formula	symmetry	method	unit cell volume (Z = 4) [Å³]
GaAl2P3	Cc	SevenNet-l3i5+D3(BJ) (machine-learned potential)	484.2